{"compound": "monoclinic Hf₂Se₃", "space_group": "Cc, No. 9", "method": "r2SCAN, at 300 K with vibrations", "volume at 300 K with vibrations by r2SCAN [Å³ per atom]": 22.81}
{"compound": "Ca3Mn2N4", "space_group": "Pnna", "method": "r2SCAN shifted to the HSE06 gap", "theoretical onset above band gap [eV]": 0.05, "onset of direct absorption at 10 per μm [eV]": 1.67, "direct absorption at 589 nm [per μm]": 23, "efficiency of an ideal solar cell 0.5 μm thick by direct absorption [%]": 31.1}
{"compound": "tetragonal VNa₃S₄", "space_group": "P-42₁c, No. 114", "method": "r2SCAN shifted to the HSE06 gap", "refractive index at 589 nm (across c)": 2.59, "refractive index at 589 nm (along c)": 2.64}
{"compound": "cubic TiCu₃NaSe₄", "space_group": "P-43m, No. 215", "method": "r²SCAN", "theoretical least direct gap [eV]": 1.95}
{"compound": "tetragonal ordered Hf₀.₈Zr₀.₂Fe", "space_group": "P4/mmm, No. 123", "method": "r²SCAN", "theoretical band gap [eV]": 0.00}
{"compound": "rhombohedral Ag₂PtPd₂", "space_group": "R-3m, No. 166", "method": "r²SCAN", "energy of formation [eV per atom]": -0.03}
{"compound": "orthorhombic Ru₆ZrYB₄", "space_group": "Pmmm, No. 47", "method": "r²SCAN", "remark": "metallic, and in good metals electrons carry most of the heat", "bulk over shear modulus": 2.24, "longitudinal sound speed [km/s]": 6.69, "transverse sound speed [km/s]": 3.54, "mean sound speed [km/s]": 3.95, "Debye temperature [K]": 503, "minimum lattice thermal conductivity [W/(m K)]": 1.4}
{"compound": "tetragonal ScCaS₂F", "space_group": "P4/nmm, No. 129", "system": "at 300 K", "method": "r²SCAN", "lattice thermal conductivity within one 100 nm grain (a) [W/(m K)]": 6.6, "lattice thermal conductivity within one 100 nm grain (b) [W/(m K)]": 6.6, "lattice thermal conductivity within one 100 nm grain (c) [W/(m K)]": 2.4}
{"compound": "hexagonal AuHf₄SiC₂", "space_group": "P-6m2, No. 187", "method": "r²SCAN", "absorption of a small sphere in water (400 to 700 nm) [μm²/μm³]": 16, "absorption of a small sphere in water (700 to 1350 nm) [μm²/μm³]": 6.6}
{"compound": "C9H6CrO3", "space_group": "P21/m", "system": "at 3 GPa", "method": "HSE06+D3", "longest distance from C to its first shell of neighbours [Å]": 1.162, "change in volume [%]": -14.68}
{"compound": "orthorhombic PmBO₃", "space_group": "Pnma, No. 62", "method": "r²SCAN", "volume [Å³ per atom]": 11.5}
{"compound": "Ni3Sn-type Rh₃Mo", "method": "r²SCAN", "states at the Fermi level per eV per atom of its element (Mo 4d)": 0.67, "states at the Fermi level per eV per atom of its element (Rh 4d)": 0.84}
{"compound": "tetragonal AlInTiHf", "space_group": "I4/mmm, No. 139", "method": "HSE", "theoretical band gap [eV]": 0.00}
{"compound": "α-SnTe", "system": "n-type conduction", "method": "r2SCAN+SOC", "remark": "The undoped crystal's own electrons and holes change the coefficient by 10 μV/K or more up to 10¹⁸ per cm³ at 300 K, up to 10¹⁹ at 600 K and up to 10²⁰ at 900 K, and the second set's often at heavier doping and lower temperature too. Those values, of which some even have their sign reversed, hang on the gap, and on giving electrons and holes the same relaxation time. r2SCAN usually makes a gap too narrow. HSE06 gives these bands a gap of 0.23 eV", "highest power factor over relaxation time (300 K) [×10¹⁰ W/(m K² s)]": 40, "highest power factor over relaxation time (600 K) [×10¹⁰ W/(m K² s)]": 150, "highest power factor over relaxation time (900 K) [×10¹⁰ W/(m K² s)]": 300}
{"compound": "monoclinic Ga₅In₂Mg₄", "space_group": "P2/m, No. 10", "method": "r²SCAN", "permittivity at 633 nm (ε1)": -35, "permittivity at 633 nm (ε2)": 17}
{"compound": "rhombohedral CuLaO₃", "space_group": "R-3c, No. 167", "method": "r²SCAN", "thermal pressure at 300 K (a) [MPa/K]": 4.2, "thermal pressure at 300 K (b) [MPa/K]": 4.2, "thermal pressure at 300 K (c) [MPa/K]": 6.9}
{"compound": "cubic SnMn₃", "space_group": "Pm-3n, No. 223", "method": "r2SCAN+rVV10", "remark": "not the ground state", "energy of formation [eV per atom]": -0.05}
{"compound": "monoclinic K₂MoO₃(C₂O₄)·H₂O", "space_group": "P2₁/c, No. 14", "method": "r²SCAN", "r2SCAN gap without the coupling [eV]": 3.29}
{"compound": "tetragonal Ga₂CuY₂", "space_group": "P4/mbm, No. 127", "method": "r²SCAN", "states at the Fermi level per eV per atom of its element (Y 4d)": 0.92, "states at the Fermi level per eV per atom of its element (Cu 3d)": 0.12, "states at the Fermi level per eV per atom of its element (Ga 4s)": 0.025, "states at the Fermi level per eV per atom of its element (Ga 4p)": 0.37}
{"compound": "molybdite-type MoO₃ (100)–Rh (001) interface", "method": "r2SCAN+rVV10", "spacing [Å]": 1.67}
{"compound": "orthorhombic WTa₂Si₆", "space_group": "C222, No. 21", "method": "r²SCAN", "mean Bader charge (Ta) [e]": 0.94, "mean Bader charge (W) [e]": 0.21, "mean Bader charge (Si) [e]": -0.35}
{"compound": "tetragonal InPt₅Co₄", "space_group": "P4/mmm, No. 123", "method": "GGA-PBEsol", "lowest optical phonon at the zone centre (negative if imaginary) [cm⁻¹]": 38.93}
{"compound": "CoPt2", "space_group": "I41/amd", "system": "(110) surface, 4.0 Å film", "method": "r²SCAN", "net moment [μB per atom]": 1.05}
{"compound": "tetragonal MnSrSb₂", "space_group": "P4/nmm, No. 129", "system": "-0.75% biaxial strain in the (001) plane", "method": "SCAN+rVV10", "volume [Å³ per atom]": 27.3}